Calculated properties

F2NiS2 (P-1) / r²SCAN+rVV10 / total spin moment 0.00 μB/formula unit
Y4Fe3CoB4 (Pmm2) / r²SCAN (remark: the magnetic order is undecided) / total spin moment 0.44 μB/formula unit
Ni5O7 (C2/m) / r²SCAN+U / total spin moment 0.00 μB/formula unit
CsBeNbO4 (P21) / r²SCAN / total spin moment 0.00 μB/formula unit
β-BaO14P4V2 / r²SCAN+U / total spin moment 4.00 μB/formula unit
Ba2Co3S5 (Cmmm) / optB88-vdW (remark: not the ground state; doubtful) / total spin moment 5.95 μB/formula unit
F5Li2Mn (C2/c) / r²SCAN / total spin moment 0.00 μB/formula unit
InMn2NaTe4 (I-42m) / rSCAN / total spin moment 0.00 μB/formula unit
alpha-BiFeO3 / HSE / total spin moment 0.00 μB/formula unit
Be3S4Tl2 (Ibam) / r²SCAN / total spin moment 0.00 μB/formula unit
Ca3(PO4)2 (R-3m) / r²SCAN / total spin moment 0.00 μB/formula unit
Se2Ta3W (P4mm) / r²SCAN / total spin moment 0.00 μB/formula unit
MgTe8Zn7 (F-43m) / r²SCAN+rVV10 / total spin moment 0.00 μB/formula unit
Co5IrNi3 (P31m) / HSE (remark: doubtful: the cell isn't fully relaxed; another spin order may be lower) / total spin moment 13.67 μB/formula unit
NbPb4Se2 (P3m1) / r²SCAN+rVV10 / total spin moment 0.00 μB/formula unit
Ca4CrO6 (C2/c) / r²SCAN (remark: another spin order may be lower) / total spin moment 2.00 μB/formula unit